Cu3Ti2Zr3 (space group No. 71) was studied in DFT-r2SCAN, where its d(log moment)/d(log volume) equals 2.55 and its K equals 118 GPa.

Au3Zr5 (space group No. 123) was studied in DFT-r2SCAN, where its d(log moment)/d(log volume) equals 2.38 and its K equals 128 GPa.

VMg6H16 (space group No. 225) was studied in DFT-r2SCAN, where its d(log moment)/d(log volume) equals 0.57 and its K equals 58.2 GPa.

Sm6Co2Ga (space group Immm) was studied in DFT-r2SCAN (remark: 4f moments left out), where its d(log moment)/d(log volume) equals 4.09 and its K equals 49.5 GPa.

Mo4VTa5 (space group No. 123) was studied in DFT-r2SCAN, where its d(log moment)/d(log volume) equals 4.87 and its K equals 209 GPa.

Ga3Ru4Cr (space group No. 139) was studied in DFT-r2SCAN, where its d(log moment)/d(log volume) equals 2.55 and its K equals 220 GPa.

Within DFT-r2SCAN, Pt2CoTi (space group No. 123) is found to have a d(log moment)/d(log volume) of 1.42 and a K of 228 GPa.

Ag2Co2F7 (space group I41/amd) was studied in r2SCAN+U, where its d(log moment)/d(log volume) equals 0.01 and its K equals 93.2 GPa.

Within DFT-r2SCAN, HfSc3 (space group No. 44) is found to have a d(log moment)/d(log volume) of 0.74 and a K of 67.5 GPa.

Co9Se8 (space group No. 225) was studied in DFT-r2SCAN, where its d(log moment)/d(log volume) equals 3.89 and its K equals 51.1 GPa.

Within DFT-r2SCAN, NbTiY2Si2 (space group No. 115) is found to have a d(log moment)/d(log volume) of 0.02 and a K of 99.1 GPa.

ZnCoTi (space group No. 99) was studied in DFT-r2SCAN, where its d(log moment)/d(log volume) equals 1.56 and its K equals 132 GPa.

Ga5CuTi6 (space group No. 65) was studied in DFT-r2SCAN, where its d(log moment)/d(log volume) equals 4.25 and its K equals 125 GPa.

Al9Rh8Ti13 (space group No. 160) was studied in DFT-r2SCAN, where its d(log moment)/d(log volume) equals 1.33 and its K equals 159 GPa.

PtRh4Cr (space group No. 47) was studied in DFT-r2SCAN, where its d(log moment)/d(log volume) equals 1.66 and its K equals 247 GPa.

Within DFT-r2SCAN, Sn2Co3S2 (space group No. 166) is found to have a d(log moment)/d(log volume) of 1.00 and a K of 112 GPa.

VPt12Ga3 (space group P4/mmm) was studied in DFT-r2SCAN, where its d(log moment)/d(log volume) equals 2.17 and its K equals 242 GPa.

Sn2MgCa2 (space group No. 127) was studied in DFT-r2SCAN, where its d(log moment)/d(log volume) equals -0.27 and its K equals 42.6 GPa.

Within DFT-r2SCAN, In3YLa5 (space group No. 193) is found to have a d(log moment)/d(log volume) of 5.64 and a K of 39.5 GPa.

IrFe (space group No. 221) was studied in DFT-r2SCAN, where its d(log moment)/d(log volume) equals 0.46 and its K equals 256 GPa.

Within DFT-r2SCAN, SnIn2Pt2RuY3 (space group No. 38) is found to have a d(log moment)/d(log volume) of 2.05 and a K of 109 GPa.

Within r2SCAN+rVV10, Y4CTe2 (space group No. 12) is found to have a d(log moment)/d(log volume) of 0.70 and a K of 66.7 GPa.

PtNbTi2 (space group No. 40) was studied in DFT-r2SCAN, where its d(log moment)/d(log volume) equals 2.01 and its K equals 186 GPa.

Ti2CrPd (space group P4/mmm) was studied in DFT-r2SCAN, where its d(log moment)/d(log volume) equals 5.95 and its K equals 149 GPa.

Within DFT-r2SCAN, Al6Ir5Mn (space group No. 65) is found to have a d(log moment)/d(log volume) of 4.63 and a K of 227 GPa.

Mn2CrTi3(PO4)6 (space group R3) was studied in r2SCAN+U, where its d(log moment)/d(log volume) equals 0.10 and its K equals 137 GPa.

Within DFT-r2SCAN, GaCo8Hf3 (space group No. 160) is found to have a d(log moment)/d(log volume) of 1.50 and a K of 178 GPa.

Within DFT-r2SCAN, Fe2Y2Si2C (space group No. 12) is found to have a d(log moment)/d(log volume) of 3.30 and a K of 107 GPa.

Within DFT-r2SCAN, FeHf4P (space group No. 124) is found to have a d(log moment)/d(log volume) of 1.68 and a K of 137 GPa.

Within DFT-r2SCAN, Sr3IrAu (space group C2/m) is found to have a d(log moment)/d(log volume) of -1.05 and a K of 24.7 GPa.

BaMgAgAl2 (space group Imm2) was studied in DFT-r2SCAN, where its d(log moment)/d(log volume) equals -0.67 and its K equals 47.9 GPa.

RuTiRhSe4 (space group No. 8) was studied in DFT-r2SCAN, where its d(log moment)/d(log volume) equals 9.26 and its K equals 100 GPa.